Computed values

Within DFT-PBE, Co5Pd3SiGe3 [P3m1] (on the lattice of Co5Ni3SiGe3) is found to have a computed electronic band gap of 0.00 eV.

SnAl2Te4 [P4/nbm] was studied in hybrid DFT (HSE06), where its computed electronic band gap equals 1.13 eV.

Within DFT (r2SCAN), TlGaF4 [P4/mbm] is found to have a computed electronic band gap of 4.60 eV.

ZrSnN2Cl2 [Pmm2] was studied in DFT (LDA), where its computed electronic band gap equals 1.49 eV.

BaBe2N2 [I4/mcm] was studied in LAK, where its computed electronic band gap equals 1.73 eV.

PbSi5 [C2/m] (+2% biaxial strain in the (010) plane) was studied in DFT-PBEsol, where its computed electronic band gap equals 0.00 eV.

Ni3Na5F18 [C2] was studied in r2SCAN+U, where its computed electronic band gap equals 0.00 eV.

tetragonal PbTiO3 [P4mm] was studied in hybrid DFT (HSE06), where its computed electronic band gap equals 2.93 eV.